orthorhombic MoO$_3$(100) with a cubic Na$_2$O(110) overlayer / r2SCAN+rVV10 with HSE06 band edges / VBO (film − the substrate): 2.09 eV / CBO (film − the substrate): 2.48 eV
rhombohedral Ag$_3$AsS$_3$(11-20) with a cubic CsF(100) overlayer / r2SCAN+rVV10 with HSE06 band edges / VBO (film − the substrate): -2.74 eV / CBO (film − the substrate): 2.83 eV